Task: estimate the r2SCAN and HSE06 result for Ba2CuTeO6 in P-1, triclinic.
Answer: ion-clamped dielectric constant 3.92, ε_ion 11.7, real part of the refractive index 1.98, optical birefringence 0.087, below-gap reflectance 0.108 and electronic polarizability 16.7 Å³ per formula unit

Q: What does HSE06 hybrid DFT give for Hf2FePdSb2 in I-42d, tetragonal?
A: The ion-clamped dielectric constant is 16.2, the real part of the refractive index is 4.03, the optical birefringence is 0.003, the below-gap reflectance is 0.363 and the electronic polarizability is 23.6 Å³ per formula unit.

Task: estimate the r2SCAN and r2SCAN+rVV10 result for Sr2CaSb2 in P-3m1, trigonal.
Answer: ion-clamped dielectric constant 8.32, ε_ion 7.36, real part of the refractive index 2.88, optical birefringence 0.057, below-gap reflectance 0.235 and electronic polarizability 30.8 Å³ per formula unit

Task: estimate the HSE06 hybrid DFT result for CaFe2O4-type BaLa2O4.
Answer: ion-clamped dielectric constant 3.97, real part of the refractive index 1.99, optical birefringence 0.038, below-gap reflectance 0.110 and electronic polarizability 14.9 Å³ per formula unit

Task: estimate the HSE06 hybrid DFT result for NaNb3O8 in Ia-3, cubic.
Answer: ion-clamped dielectric constant 5.60, min ω_opt(Γ) -107 cm-1 and max. Gamma-point phonon frequency (incl. LO/TO splitting) 840 cm-1

Task: estimate the r2SCAN meta-GGA result for Ba(AsF6)F in P-1, triclinic.
Answer: ion-clamped dielectric constant 2.20, ε_ion 5.09, real part of the refractive index 1.48, optical birefringence 0.031, below-gap reflectance 0.038 and electronic polarizability 8.60 Å³ per formula unit

Task: estimate the r2SCAN+U result for beta′-MoO3.
Answer: ion-clamped dielectric constant 5.43, wavenumber of the softest optical phonon 46 cm-1, max. Gamma-point phonon frequency (incl. LO/TO splitting) 1029 cm-1 and width of the negative-permittivity region between 770 and 1250 cm⁻¹ 101.9 cm-1
In the lab, MoO3 (Pnma) shows an electronic permittivity of 5.7.

Task: estimate the r2SCAN meta-GGA result for Sr2HoNbO6 in P2_1/c, monoclinic.
Answer: ion-clamped dielectric constant 4.25, ε_ion 26.9, real part of the refractive index 2.06, optical birefringence 0.010, below-gap reflectance 0.120 and electronic polarizability 17.4 Å³ per formula unit

Q: What does r2SCAN meta-GGA give for Ba2YAg5S6 in C2/m, monoclinic?
A: The ion-clamped dielectric constant is 6.46, the ε_ion is 7.96, the real part of the refractive index is 2.54, the optical birefringence is 0.098, the below-gap reflectance is 0.189 and the electronic polarizability is 50.2 Å³ per formula unit.

Task: estimate the r2SCAN+U and HSE06 result for V2O3 in P-1, triclinic.
Answer: ion-clamped dielectric constant 5.52, ε_ion 9.57, real part of the refractive index 2.35, optical birefringence 0.141, below-gap reflectance 0.162 and electronic polarizability 7.45 Å³ per formula unit

Task: estimate the r2SCAN meta-GGA result for orthorhombic La2Ti2O7 in Cmc2_1, orthorhombic.
Answer: ion-clamped dielectric constant 5.15, ε_ion 53.6, real part of the refractive index 2.27, optical birefringence 0.101, below-gap reflectance 0.151 and electronic polarizability 19.3 Å³ per formula unit

Task: estimate the HSE06 hybrid DFT result for SmMg2H7 in P4_12_12, tetragonal.
Answer: ion-clamped dielectric constant 5.66, real part of the refractive index 2.38, optical birefringence 0.025, below-gap reflectance 0.167 and electronic polarizability 13.0 Å³ per formula unit

Task: estimate the r2SCAN meta-GGA result for MgSc2O4 in Fd-3m.
Answer: ion-clamped dielectric constant 3.71, min ω_opt(Γ) 132 cm-1, max. Gamma-point phonon frequency (incl. LO/TO splitting) 700 cm-1 and mean infrared-active phonon frequency 342 cm-1

Task: estimate the HSE06 hybrid DFT result for MgCdZn2Se4 in I-42m.
Answer: ion-clamped dielectric constant 5.53, real part of the refractive index 2.35, optical birefringence 0.002, below-gap reflectance 0.163 and electronic polarizability 28.4 Å³ per formula unit

Q: What does r2SCAN and HSE06 give for CsGdMo2O8 in P2/c, monoclinic?
A: The ion-clamped dielectric constant is 3.32, the ε_ion is 6.78, the real part of the refractive index is 1.82, the optical birefringence is 0.055, the below-gap reflectance is 0.085 and the electronic polarizability is 20.6 Å³ per formula unit.

Task: estimate the HSE06 hybrid DFT result for BaSrPdO3 in C2/m, monoclinic.
Answer: ion-clamped dielectric constant 4.68, real part of the refractive index 2.16, optical birefringence 0.234, below-gap reflectance 0.135 and electronic polarizability 12.8 Å³ per formula unit